Computed values

## MgO (magnesium oxide) (space group P3m1)
r2SCAN results
net magnetic moment μ: 0.00 Bohr magnetons per atom

## Pt<sub>3</sub>RhSe<sub>8</sub> (platinum rhodium selenide) (space group R-3m)
r²SCAN+rVV10 results
atomic volume: 21.8 A^3/atom

## C<sub>20</sub>H<sub>20</sub>Br<sub>4</sub>O<sub>8</sub> (space group P-1)
r²SCAN+rVV10 results
atomic volume: 11.0 A^3/atom

## BaHo2PdO5 (space group P4/mbm)
HSE06 results
high-frequency dielectric constant: 4.67
index of refraction: 2.16
linear birefringence: 0.109
reflectivity below the band gap: 0.135
electronic polarizability: 16.1 Å³ per formula unit

## fcc Ar
GLLB-SC results
conduction-band effective mass: 0.65 m0
experiment: electron mass 0.5 m_e (solid, from Wannier series of Xe impurity, impurity exciton spectra)

## Ca<sub>2</sub>AlRhO<sub>6</sub> (calcium aluminum rhodium oxide) (space group P2<sub>1</sub>/c)
r2SCAN results
plasma frequency: 1.76 eV
root-mean-square Fermi velocity: 1.92 ×10⁵ m/s
figure of merit ρ<sub>0λ</sub>: 33.3 ×10⁻¹⁶ Ω m²
ω<sub>p</sub>,min: 1.66 eV
max. plasma freq.: 1.87 eV
ρλ product along the best axis: 30.0 ×10⁻¹⁶ Ω m²

## Li<sub>2</sub>PbGeS<sub>3</sub>Se (space group Cm)
PBEsol results
Hill-averaged shear modulus G<sub>H</sub>: 19.46 GPa
VRH-averaged elastic modulus E: 50.56 GPa
ν (Hill average): 0.299
isotropic aggregate V<sub>P</sub>: 3.825 km s⁻¹
v<sub>t</sub> (polycrystal): 2.049 km s⁻¹

## MgAgAs-type TiPtGe, ε<sub>biax</sub> = +1.5% in the (110) plane
r2SCAN results
min. optical phonon freq. at Γ (imag. as negative): 186.4 1/cm
⟨ε<sub>∞</sub>⟩: 17.81
orientationally averaged refractive index in the long-wavelength limit: 4.220

## Ag<sub>2</sub>HgGeSeS<sub>3</sub> (space group Cm)
r2SCAN results
C<sub>46</sub>: 0.4 GPa

## BaAu2GeSe2S2 (space group C2), at 300 K
r²SCAN+rVV10 results
50% thermal conductivity accumulation frequency at 100 nm grain size: 30 1/cm
90% thermal conductivity accumulation frequency at 100 nm grain size: 69 1/cm

## Nb-W-Mo compound Nb<sub>2</sub>W<sub>3</sub>Mo<sub>2</sub> (space group R-3m), (10-17) slab, Nb<sub>2</sub>W<sub>3</sub>Mo<sub>2</sub>-terminated, with Nb<sub>2</sub>W<sub>3</sub>Mo<sub>2</sub> beneath
r2SCAN results
half the trace of the surface stress tensor (tensile positive): 4.0 N/m

## C16H26N2O7 (space group P1)
r²SCAN+rVV10 results
C<sub>24</sub>: 2.4 GPa
C<sub>25</sub>: -0.8 GPa
C<sub>26</sub>: -0.3 GPa
C<sub>34</sub>: -3.2 GPa
C<sub>35</sub>: 0.6 GPa
C<sub>36</sub>: 1.2 GPa

## C<sub>18</sub>H<sub>16</sub>MnN<sub>5</sub>O<sub>4</sub> (space group P-1)
r²SCAN+rVV10 results
C<sub>44</sub>: 6.5 GPa
C<sub>55</sub>: 9.9 GPa
C<sub>66</sub>: 11.5 GPa
C<sub>14</sub>: -0.7 GPa
C<sub>15</sub>: 0.1 GPa
C<sub>16</sub>: 3.5 GPa

## Ge2N2O (space group Cmc21), +2% uniaxial strain along [010], other dimensions held
HSE06+BSE results
refractive index n at 589 nm with electron-hole interaction: 2.107
experiment: Ge2N2O (phase not stated): refractive index 1.8 (film, GeO2 layer nitrided by long ammonia anneal)

## (011)-oriented ZrSbSe surface (space group Immm)
r²SCAN+rVV10 results
surface energy: 0.60 J/m^2

## BiAuS<sub>2</sub> (bismuth gold sulfide) (space group R-3m)
HSE06 results
calculated energy band gap: 1.44 eV